We ran r2SCAN+U on MgNi4O5 (space group R-3m) and found that its volume of the conventional unit cell (hexagonal axes, Z = 3) is 275.1 Å³ and its volume per atom is 9.170 Å³.
When cadmium silicon diarsenide (space group P-4m2) is calculated with PET-OMAD-S (machine-learned potential), the volume of the conventional unit cell (4 atoms) is 95.51 Å³ and the volume per atom is 23.88 Å³.
We ran GGA-PBE on BaSrGa8 (space group C2/m) and found that its volume of the conventional unit cell is 454.6 Å³, its number of atoms in the cell is 20 and its volume per atom is 22.73 Å³.
We ran rVV10 on ScGe2GaTe5 (space group P3m1) and found that its volume of the conventional unit cell is 266.7 Å³, its number of atoms in the cell is 9 and its volume per atom is 29.63 Å³.
When Cs4GeBr3Cl3 (space group R3c) is calculated with r²SCAN, the volume of the conventional unit cell (hexagonal axes) is 2713 Å³ and the number of formula units Z is 6.
We ran r²SCAN on SrGa2Sn3 (space group Pnma) and found that its volume of the conventional unit cell is 689.5 Å³ and its number of atoms in the cell is 24.
We ran GGA-PBEsol on Ga3NPAs (space group Cm) and found that its volume of the conventional unit cell is 209.7 Å³ and its number of atoms in the cell is 12.
We ran GGA-PBE on AlBAs2 (space group R3m) and found that its volume of the conventional unit cell (hexagonal axes, Z = 3) is 224.6 Å³.
When ZrWB3 (space group Cmcm) is calculated with r²SCAN, the volume of the conventional unit cell is 229.6 Å³, the number of formula units Z is 4 and the volume per atom is 11.48 Å³.
We ran r2SCAN+rVV10 on YReNSeF2 (space group P-1) and found that its volume of the conventional unit cell (48 atoms) is 769.4 Å³.
When AuInSe2 (space group I-42d) is calculated with r2SCAN+rVV10, the volume of the conventional unit cell (Z = 4) is 435.2 Å³ and the volume per atom is 27.20 Å³.
We ran r²SCAN on Ru4CuPt3Al8 (space group I4/mmm) and found that its volume of the conventional unit cell is 430.8 Å³ and its number of atoms in the cell is 32.
When NbCrSi (space group P-62m) is calculated with GGA-PBEsol, the volume of the conventional unit cell is 123.0 Å³ and the number of formula units Z is 3.
We ran r²SCAN on InNb2O6 (space group C2/m) and found that its volume of the conventional unit cell is 243.5 Å³, its number of atoms in the cell is 18 and its volume per atom is 13.53 Å³.
We ran revPBE+D3 on aluminium and found that its volume of the conventional unit cell is 61.56 Å³ and its number of atoms in the cell is 4.
We ran Stillinger-Weber (force field) on Cd2ZnS2Se (space group Imm2) and found that its volume of the conventional unit cell is 289.4 Å³ and its number of atoms in the cell is 12.
We ran r2SCAN+U on Rb3Mg2PuCl9 (space group P-3m1) and found that its volume of the conventional unit cell (Z = 1) is 424.3 Å³ and its volume per atom is 28.29 Å³.
When ZrMoN2 (space group P4/mmm) is calculated with MS2, the volume of the conventional unit cell is 44.05 Å³ and the number of atoms in the cell is 4.
We ran GGA-PBE on V2Co3RhGa2 (space group P4_2/mcm) and found that its volume of the conventional unit cell is 200.2 Å³ and its number of formula units Z is 2.
We ran GGA-PBEsol on YBiO2Se (space group Cmcm) and found that its volume of the conventional unit cell (Z = 4) is 351.8 Å³.
We ran MACE-MPA-0 (machine-learned potential) on CsSnClI2 (space group P4/mmm) and found that its volume of the conventional unit cell (Z = 1) is 223.2 Å³.
When Cs2Ag2ZrTe4 (space group C222) is calculated with r2SCAN+rVV10, the volume of the conventional unit cell (Z = 2) is 651.4 Å³.
We ran r²SCAN on Na2TcFCl5 (space group I4mm) and found that its volume of the conventional unit cell is 400.4 Å³ and its number of formula units Z is 2.
When Ba3ZnMnO6 (space group R-3c) is calculated with PBE+U, the volume of the conventional unit cell (hexagonal axes) is 1013 Å³ and the number of formula units Z is 6.
We ran r²SCAN on BaSrH3 (space group P-6m2) and found that its volume of the conventional unit cell is 93.80 Å³, its number of atoms in the cell is 5 and its volume per atom is 18.76 Å³.
When HfTiMo2C4 (space group C2/m) is calculated with r²SCAN, the volume of the conventional unit cell (16 atoms) is 172.4 Å³.
We ran r2SCAN+rVV10 on TaW (space group Cmmm) and found that its volume of the conventional unit cell (4 atoms) is 66.56 Å³ and its volume per atom is 16.64 Å³.
When Sc2SiSe (space group I4_1/amd) is calculated with r²SCAN, the volume of the conventional unit cell is 328.5 Å³ and the number of atoms in the cell is 16.
We ran GGA-PBEsol on Hf2SiGeO8 (space group I-4m2) and found that its volume of the conventional unit cell is 268.4 Å³, its number of formula units Z is 2 and its volume per atom is 11.18 Å³.
When In3Ga3AlAs7 (space group R3m) is calculated with PET-MAD-S 1.6+D3(BJ) (machine-learned potential), the volume of the conventional unit cell (hexagonal axes) is 1043 Å³ and the number of formula units Z is 3.
When TeMoO6 (space group Cmcm) is calculated with GGA-PBE, the volume of the conventional unit cell is 443.3 Å³ and the number of formula units Z is 4.
We ran r²SCAN on NaZnBiSb (space group I4/mmm) and found that its volume of the conventional unit cell is 449.9 Å³ and its number of atoms in the cell is 16.